r2SCAN+rVV10 gives Mg2Pt (space group I4/mcm) a calculated density of 7.28 g/cm^3, a ΔE vs. competing phases of -12 meV per atom, an E_coh of 3.95 eV/atom and a total density of states (TDOS) at EF of 0.25 per eV per atom. SevenNet-l3i5 (machine-learned potential) gives In2GaPAs2 (space group P3m1) (+1% uniaxial strain along [0001]) a lowest zone-center optical phonon frequency (negative if imaginary) of 53.11 cm^-1.